{"formula": "NaK2IBr6", "sg": "#2", "xc": "r2SCAN+rVV10", "average net Bader charge per K atom [e]": 0.86, "average net Bader charge per Na atom [e]": 0.88, "average net Bader charge per I atom [e]": 0.75, "average net Bader charge per Br atom [e]": -0.56}
{"formula": "CaPd5Si2", "sg": "Immm", "xc": "r2SCAN", "N_3d(E_F) of Ca in states/(eV·Ca atom)": 0.27, "N_4d(E_F) of Pd in states/(eV·Pd atom)": 0.24, "N_3p(E_F) of Si in states/(eV·Si atom)": 0.48}
{"formula": "Ni3P (110)/TiO2 (100) (P42/mnm) interface", "xc": "r2SCAN+rVV10 with HSE06 band edges", "remark": "this method failed a lab check: a barrier's change between two metals on one substrate", "electron Schottky barrier [eV]": 0.463, "hole Schottky barrier [eV]": 2.91}
{"formula": "theta-Al2O3", "case": "F-on-O substitution paired with a Mg-on-Al substitution (FO–MgAl)", "xc": "HSE06", "E_b (> 0 is attractive) for (F_O–Mg_Al)[+] from F_O[+] + Mg_Al[0] [eV]": 0.55, "E_b (> 0 is attractive) for (F_O–Mg_Al)[0] from F_O[+] + Mg_Al[-] [eV]": 0.97, "E_b (> 0 is attractive) for (F_O–Mg_Al)[2-] from F_O[-] + Mg_Al[-] [eV]": 0.28}
{"formula": "SrO2", "sg": "#139", "xc": "r2SCAN+rVV10", "total magnetic moment per atom [Bohr magnetons per atom]": 0.00}
{"formula": "CaPd(CO3)2", "sg": "R-3", "xc": "r2SCAN", "antiferromagnetic ordering temperature [K]": 27, "T_MF [K]": 45, "Curie-Weiss temperature θ_CW [K]": 42, "bandwidth of the spin-wave dispersion [meV]": 17, "largest spin-wave velocity [km/s]": 1.0, "min. magnon speed [km/s]": 0.27}
{"formula": "CaPb3Cl4F4", "sg": "P4mm", "xc": "r2SCAN", "distance to the convex hull [meV per atom]": 30, "energy of cohesion [eV/atom]": 4.00, "mass density [g/cc]": 6.20, "formation energy E_f calculated with spin–orbit coupling (SOC) [eV/atom]": -2.307}
{"formula": "MnTiB4", "sg": "#191", "xc": "r2SCAN", "reflectivity at 450 nm [%]": 47, "reflectivity at 550 nm [%]": 54, "reflectivity at 633 nm [%]": 54, "reflectivity at 650 nm [%]": 54}